Computed values

r2SCAN+SOC gives ZrMnZn17 (space group R3m) an orbital moments (spins along c, Zr) of -0.003 μB and an orbital moments (spins along a, Zr) of -0.002 μB.
r2SCAN+SOC gives Fe2Pd5Cu (space group I4/mmm) an orbital moments (spins along c, Cu) of 0.007 μB and an orbital moments (spins along a, Cu) of 0.006 μB.
r2SCAN+SOC gives MnZr5As3 (space group P63/mcm) an orbital moments (spins along c, Mn) of 0.013 μB.
r2SCAN+SOC gives Mn4Ti5Zr (space group P4/mmm) an orbital moments (spins along c, Zr) of -0.002 μB and an orbital moments (spins along a, Zr) of -0.003 μB.